Computed values

r2SCAN+U run on Na₂NiSi₄O₁₀ (P-1) finished: 44 component of the elastic stiffness tensor in Voigt notation = 32.6 GPa, 55 component of the elastic stiffness tensor in Voigt notation = 39.6 GPa, 66 component of the elastic stiffness tensor in Voigt notation = 40.3 GPa, 14 component of the elastic stiffness tensor in Voigt notation = 3.2 GPa, 15 component of the elastic stiffness tensor in Voigt notation = -11.4 GPa, 16 component of the elastic stiffness tensor in Voigt notation = -8.1 GPa
MS2 run on YSc₄Ir₅ (P4/mmm) (remark: doubtful: it includes the strain energy of another functional's geometry) finished: formation energy per atom = -0.90 eV per atom
DFT (r2SCAN) run on BiGaO3 (Pcca) finished: conduction-band effective mass = 0.37 m₀
LC-ωPBE+SOC run on Cs₂CdS₂ (Ibam) finished: cell volume per atom = 34.5 Å³ per atom
DFT (r2SCAN) run on Zn₅TeSe₄ (I-4m2) finished: net magnetization = 0.00 Bohr magnetons per atom
DFT (r2SCAN) run on NaScIn2F6 (R3m) finished: occupation n_2p per F atom = 5.6, barycentre of the filled part of the F 2p band referenced to the valence band edge E_v = -4.02 eV
DFT (r2SCAN) run on Au2Cu3 (R-3m), (0001) surface, 14.3 Å film finished: N(E) within ~0.2 eV of E_F = 0.302 states/eV per atom
r2SCAN+rVV10 with HSE06 band edges run on TeSe₅ (C2), Te vacancy (remark: further charges may be stable; From another starting structure this defect rearranged the whole cell, so a lower form exists, its energies are upper limits, and its levels may be wrong) finished: zero-phonon line for electron capture in charge state -1 = 0.71 eV, relaxation energy for electron capture in charge state -1 = 0.20 eV, average phonon energy for electron capture in charge state -1 = 10 meV, HR factor S, lower limit (e⁻ capture, charge state -1) = 20.5, classical barrier for electron capture by multiphonon emission at a center of charge -1 = 0.33 eV, photoluminescence peak energy for radiative recombination of a conduction-band electron with the defect in charge state -1 = 0.51 eV
hybrid DFT (HSE06) run on (100) Mg₂CdSeS₂ surface (Cmc2₁), MgS-terminated, with MgS beneath, from the bulk band edges finished: E_vac − E_VBM = 6.94 eV
r2SCAN+rVV10 run on amorphous Ge31Te50S19 (remark: a learned potential made the glass) finished: volumetric mass density = 4.815 g/cm3, elastic modulus (E) = 20.689 GPa, mean coordination = 2.670, mean nearest-neighbour bond distance = 2.546 Å, energy of formation ΔE_f = -0.033 eV per atom
DFT (r2SCAN) run on FePt₆Au (P4/mmm) finished: bulk modulus B_0 = 240 GPa
DFT (r2SCAN) run on RuRh2Pt2 (Immm) finished: 44 component of the elastic stiffness tensor in Voigt notation = 178 GPa, 55 component of the elastic stiffness tensor in Voigt notation = 103 GPa, 66 component of the elastic stiffness tensor in Voigt notation = 171 GPa
DFT (r2SCAN) run on Ba₃Au₂In (P4/mmm) finished: electric field gradient V_zz at In = -11.4 ×10²¹ V/m², EFG asymmetry parameter η at the In site = 0.00, magnitude of the In quadrupole coupling constant = 212 MHz, highest nuclear quadrupole resonance frequency of indium = 35.3 MHz
DFT (r2SCAN) run on NbFe4Ru (F-43m) finished: cell volume per atom = 13.2 Å³ per atom
r2SCAN+U run on Li2CoTi4O4(AsO4)4 (P1) finished: bulk modulus B_0 = 95 GPa
hybrid DFT (HSE06) run on NiAuSe2 (P21/m) finished: calculated band gap = 0.00 eV
r2SCAN+rVV10 run on Na₃NpSb₃Se₈ (R-3m) finished: average volume of sodium atoms by Bader partitioning = 9.7 Å3, average volume of neptunium atoms by Bader partitioning = 20.2 Å3, average volume of antimony atoms by Bader partitioning = 22.0 Å3, average volume of selenium atoms by Bader partitioning = 36.1 Å3
RPBE run on AlSi₄C₄N (P3m1), compare: mixture finished: V_0 (RPBE) = 10.71 Å³ per atom, RPBE enthalpy of formation ΔH_f at 0 K = -0.348 eV per atom
DFT (r2SCAN) run on Cs₂Al₂Si₃O₁₀ (Fdd2) finished: static k value = 7.1
r2SCAN+rVV10 run on La8P3OSe4 (R-3m) finished: Re(ε) at 633 nm = 2.4, optical dielectric constant (imaginary part, 633 nm) = 1.5
r2SCAN with HSE06 band edges run on Na₂PdO₂ (Immm), O vacancy, defect formation energy minimized over growth conditions finished: formation energy in the 0 charge state with the Fermi level at the valence band maximum = 1.15 eV, formation energy in the -1 charge state with the Fermi level at the valence band maximum = 3.48 eV
DFT (r2SCAN) run on Cu₂Cr₃SnS₈ (R-3m) finished: averaged Cu self-IFC = 79 N/m, averaged Cr self-IFC = 172 N/m, averaged Sn self-IFC = 176 N/m, averaged S self-IFC = 147 N/m
hybrid DFT (HSE06) run on Si₄C₃Ge (I-42m), P = 2.5 GPa finished: length of lattice vector a = 4.636 Å, cell length c = 9.152 Å, ρ_calc = 3.732 g/cm3, mean nearest-neighbor separation = 1.954 Å, d_min(Ge–first shell) = 2.230 Å, maximum first-shell Ge–neighbour separation r_max = 2.230 Å
DFT (r2SCAN) run on Sc₃Ru₄In (R-3m) finished: Re(ε) at 633 nm = 1.7, optical dielectric constant (imaginary part, 633 nm) = 8.2
DFT (r2SCAN) run on DyTl (Pm-3m) (remark: 4f levels left out) finished: calculated energy gap including spin-orbit interaction = 0.00 eV
hybrid DFT (HSE06) run on CaNi₂TeO₆ (R3) finished: size of the largest magnetic moment inside any nickel atomic sphere = 1.71 Bohr magnetons
DFT (r2SCAN) run on YPd₂In₇ (I4/mmm) finished: NN Pd–In separation = 2.72 Å, smallest indium–indium separation d_min = 3.11 Å, NN Y–In separation = 3.24 Å
DFT (r2SCAN) run on Rb₂BaOs₂O₇ (I4/mmm) finished: energy separation to the next valence band of the same spin = 0.00 eV
hybrid DFT (HSE06) run on Rb₃TbY₂Te₆ (C2/m) (remark: 4f levels left out) finished: calculated lowest direct bandgap = 2.64 eV, calculated energy gap including spin-orbit interaction = 1.69 eV, calculated lowest direct energy gap with spin–orbit effects = 2.52 eV
DFT (r2SCAN) run on CoPd2 (Immm) finished: density of states at the Fermi level = 0.61 per eV per atom
r2SCAN + SOC run on AgGeSbO₅ (C2/c), p-type conduction (remark: The undoped crystal's own electrons and holes change the coefficient by 10 μV/K or more up to 10¹⁸ per cm³ at 600 K and up to 10²⁰ at 900 K, and the second set's often at heavier doping and lower temperature too. Those values, of which some even have their sign reversed, hang on the gap, and on giving electrons and holes the same relaxation time. r2SCAN usually makes a gap too narrow. HSE06 gives these bands a gap of 2.05 eV; The holes are so heavy that they may hop rather than move in bands, which the calculation assumes) finished: Seebeck coefficient S at T = 600 K and doping concentration 1e+18 cm⁻³ = 694 μV K⁻¹, Seebeck coefficient S at T = 600 K and doping concentration 1e+19 cm⁻³ = 639 μV K⁻¹, Seebeck coefficient S at T = 600 K and doping concentration 1e+20 cm⁻³ = 442 μV K⁻¹, Seebeck coefficient S at T = 600 K and doping concentration 1e+21 cm⁻³ = 247 μV K⁻¹
r2SCAN+rVV10 run on KCuSeBr6 (C2) finished: NN Cu–Br separation = 2.37 Å, NN Se–Br separation = 2.55 Å, NN K–Br separation = 3.21 Å